Calculated properties

Sc17CO6N10 (#12) was studied in PBEsol, where its unit cell volume (68 atoms) equals 751.4 Å³.

Within r²SCAN, RhGeS (#14) is found to have a unit cell volume (Z = 4) of 197.6 Å³ and a volume per atom of 16.46 Å³.

Within MEAM (force field), dhcp Pd (P63/mmc) is found to have a unit cell volume of 58.87 Å³, a number of atoms in the cell of 4 and a volume per atom of 14.72 Å³.

Within PBEsol, KLaTi2Se6 (P4/mmm) is found to have a unit cell volume (10 atoms) of 242.1 Å³.

Within r2SCAN+rVV10, Hf2Nb2Te (#129) is found to have a unit cell volume (Z = 2) of 218.1 Å³.

Ti3MoAl4 (I4/mmm) was studied in r²SCAN, where its unit cell volume equals 250.7 Å³ and its number of formula units Z equals 2.

Within SevenNet-0 (machine-learned potential), Cu2ZnSnO4 (P1) is found to have a unit cell volume of 311.9 Å³ and a number of formula units Z of 3.

Within PBEsol, Os4Si3Ge (R3) is found to have a unit cell volume (hexagonal axes) of 327.6 Å³ and a number of formula units Z of 3.

Within PET-OMat-S (machine-learned potential), CrMnSb2 (#164) is found to have a unit cell volume of 81.92 Å³ and a number of formula units Z of 1.

TiWN (#129) was studied in rVV10, where its unit cell volume equals 74.03 Å³ and its number of atoms in the cell equals 6.

Within r²SCAN, NaCdGaTe3 (#8) is found to have a unit cell volume (12 atoms) of 419.8 Å³ and a volume per atom of 34.98 Å³.

Within PET-OMAD-S (machine-learned potential), LaNbO4 (P-4m2) is found to have a unit cell volume (Z = 1) of 75.70 Å³.

Within r²SCAN, Co5Cu (#6) is found to have a unit cell volume of 64.78 Å³ and a number of formula units Z of 1.

Within PBEsol, CoNi3Ge2Si2 (P4mm) is found to have a unit cell volume of 95.49 Å³, a number of formula units Z of 1 and a volume per atom of 11.94 Å³.

Within r²SCAN, Sr4Sb3 (I-43d) is found to have a unit cell volume (Z = 4) of 1001 Å³.

Within r2SCAN+rVV10, CdZn3O4 (#8) is found to have a unit cell volume of 609.1 Å³ and a number of formula units Z of 6.